Simulation summary

DFT-r2SCAN run on orthorhombic V2Pd8Cu (Immm, orthorhombic) finished: field gradient Vzz (V) = 0.94 ×10²¹ V/m², field gradient's asymmetry (V) = 0.34, quadrupole coupling size (V) = 1.18 MHz, highest NQR line (V) = 0.250 MHz, field gradient Vzz (Cu) = 1.47 ×10²¹ V/m², field gradient's asymmetry (Cu) = 0.77
DFT-r2SCAN run on tetragonal ZrIn (I4_1/amd, tetragonal) finished: field gradient Vzz (Zr) = -5.75 ×10²¹ V/m², field gradient's asymmetry (Zr) = 0.00, quadrupole coupling size (Zr) = 24.5 MHz, highest NQR line (Zr) = 7.34 MHz, field gradient Vzz (In) = 13.6 ×10²¹ V/m², field gradient's asymmetry (In) = 0.00
r²SCAN+rVV10 run on monoclinic Cs2TlAcCl6 (P2_1/c, monoclinic) finished: field gradient Vzz (Cs) = -2.78 ×10²¹ V/m², field gradient's asymmetry (Cs) = 0.33, quadrupole coupling size (Cs) = 0.230 MHz, highest NQR line (Cs) = 0.049 MHz, field gradient Vzz (Tl) = 3.49 ×10²¹ V/m², field gradient's asymmetry (Tl) = 0.39
DFT-r2SCAN run on Fr2HgF6 (Fm-3m) finished: field gradient Vzz (Fr) = 0.00 ×10²¹ V/m², field gradient Vzz (F) = 20.3 ×10²¹ V/m², field gradient's asymmetry (F) = 0.00